Computed values

Task: estimate the r2SCAN + SOC result for Cs<sub>2</sub>Cd<sub>3</sub>SiAs<sub>4</sub> (#21).
Answer: spin-orbit-induced spin splitting in the valence band 13 meV, spin splitting of the conduction band 0.00 meV and conduction band spin splitting parameter α<sub>c</sub> 0.08 eV Å

Task: estimate the r2SCAN + SOC result for Rb4In2S5 (P-1).
Answer: spin-orbit-induced spin splitting in the valence band 0.00 meV, k-linear spin-splitting coefficient of the valence band 0.00 eV Å, spin splitting of the conduction band 0.00 meV and conduction band spin splitting parameter α<sub>c</sub> 0.00 eV Å

Task: estimate the r2SCAN + SOC result for boralsilite (Al<sub>16</sub>Si<sub>2</sub>B<sub>6</sub>O<sub>37</sub>).
Answer: spin-orbit-induced spin splitting in the valence band 0.00 meV, k-linear spin-splitting coefficient of the valence band 0.00 eV Å, spin splitting of the conduction band 0.00 meV and conduction band spin splitting parameter α<sub>c</sub> 0.00 eV Å

Task: estimate the r2SCAN + SOC result for K<sub>2</sub>CuBr<sub>3</sub> (#62).
Answer: spin-orbit-induced spin splitting in the valence band 0.00 meV, k-linear spin-splitting coefficient of the valence band 0.00 eV Å, spin splitting of the conduction band 0.00 meV and conduction band spin splitting parameter α<sub>c</sub> 0.00 eV Å

Q: What does r2SCAN + SOC give for TcP<sub>3</sub> (#62)?
A: The spin-orbit-induced spin splitting in the valence band is 0.00 meV, the k-linear spin-splitting coefficient of the valence band is 0.00 eV Å, the spin splitting of the conduction band is 0.00 meV and the conduction band spin splitting parameter α<sub>c</sub> is 0.00 eV Å.

Task: estimate the r2SCAN + SOC result for YPSe2S2 (P-1).
Answer: spin-orbit-induced spin splitting in the valence band 0.00 meV, k-linear spin-splitting coefficient of the valence band 0.00 eV Å, spin splitting of the conduction band 0.00 meV and conduction band spin splitting parameter α<sub>c</sub> 0.00 eV Å

Q: What does r2SCAN + SOC give for NaTl3Be2Cl8 (P-3m1)?
A: The spin-orbit-induced spin splitting in the valence band is 0.00 meV, the k-linear spin-splitting coefficient of the valence band is 0.00 eV Å, the spin splitting of the conduction band is 0.00 meV and the conduction band spin splitting parameter α<sub>c</sub> is 0.00 eV Å.